According to SCAN+rVV10, CsKPdH₄ (space group I4̄m2) (remark: doubtful: it includes the strain energy of another functional's geometry) has a formation energy of -0.35 eV/atom.
At the r²SCAN+rVV10 level, a film of hexagonal Hf(101̄1) on cubic Fe(110) shows a work of separation of 4.49 J/m², a shortest distance across of 2.54 Å and a contact potential of -0.812 eV.
According to r²SCAN+rVV10, KSnAs (space group P6₃mc) has an electron density of states mass of 0.12 m_e, an effective density of conduction states at 300 K of 1e+18 per cm³, a distance to the next conduction band of 0.57 eV, a hole mass of 0.41 m_e, a hole density of states mass of 1.2 m_e and an effective density of valence states at 300 K of 3.5e+19 per cm³.
At the r2SCAN level, Rb₂PaF₆ (space group P4₂/mnm) shows an electron effective mass of 0.68 m_e.
According to r2SCAN, MgCd₂WO₆ (space group R3) (2.5 GPa) has a lowest optical phonon at the zone centre (negative if imaginary) of 32.65 cm⁻¹, a mean electronic relative permittivity of 4.931, a long-wavelength refractive index (mean over directions) of 2.221 and a birefringence (extraordinary less ordinary index) of -0.031.
According to r²SCAN and HSE06, KNaGdTaO₅ (space group P4/nmm) has a static dielectric constant of 13.1.
At the HSE03 level, the Nb₂Sn₃ (010) surface (space group Cmce) (10.1 Å slab) shows a calculated band gap of 0.00 eV.
According to r2SCAN, CaScPd₂Ga₂ (space group P3̄m1) has a states at the Fermi level per eV per atom of its element (Ca 3d) of 0.31, a states at the Fermi level per eV per atom of its element (Sc 3d) of 0.80, a states at the Fermi level per eV per atom of its element (Pd 4d) of 0.22, a states at the Fermi level per eV per atom of its element (Ga 4s) of 0.031 and a states at the Fermi level per eV per atom of its element (Ga 4p) of 0.86.
At the r²SCAN with HSE06 band edges level, Sn on the In site in CaIn₂O₄ (space group Fd3̄m) shows a transition level above valence band (+1/0) of 3.51 eV and a transition level below conduction band (+1/0) of 0.05 eV.
At the r2SCAN level, Er(IO₃)₃ (space group P2₁/c) shows an elastic constant (C44) of 22.0 GPa, an elastic constant (C55) of 36.0 GPa, an elastic constant (C66) of 16.3 GPa, an elastic constant (C15) of 7.3 GPa, an elastic constant (C25) of 1.9 GPa and an elastic constant (C35) of 2.8 GPa.
According to r2SCAN, Tb₆Er₂YSc₃ (space group C2/m) has a volume of 30.4 Å³/atom.
At the r2SCAN level, Sr₂Rh₉B₆ (space group P6/mmm) shows a reflectance (450 nm) of 40 %, a reflectance (550 nm) of 49 %, a reflectance (633 nm) of 53 % and a reflectance (650 nm) of 54 %.